First-principles data

Task: estimate the PBEsol result for GaAgCu4 [Cmmm, no. 65].
Answer: unit-cell volume 153.5 Å³, number of atoms in the cell 12 and volume per atom 12.79 Å³

Q: What does PET-OMat-S (machine-learned potential) give for MoWV2O8 [P1] (remark: doubtful)?
A: The unit-cell volume is 137.9 Å³ and the number of atoms in the cell is 12.

Task: estimate the PBE result for Cd4CoDy2Sr3 [P4/mmm, no. 123].
Answer: unit-cell volume (10 atoms) 287.4 Å³

Task: estimate the BEEF-vdW result for ScSbSe3 [P2_1/m, no. 11].
Answer: unit-cell volume 285.6 Å³ and number of formula units Z 2

Task: estimate the HISS result for KBa2O6At [R-3].
Answer: unit-cell volume (hexagonal axes) 514.2 Å³ and number of formula units Z 3

Task: estimate the PBE result for hafnium silicate [Cmmm, no. 65].
Answer: unit-cell volume (12 atoms) 125.9 Å³

Task: estimate the PBE result for Hg2Cd2Se2TeS [Cmm2].
Answer: unit-cell volume 493.2 Å³, number of formula units Z 2 and volume per atom 30.82 Å³

Task: estimate the r2SCAN+U result for TaNiLaCaO6 [Pc, no. 7].
Answer: unit-cell volume 245.0 Å³ and number of formula units Z 2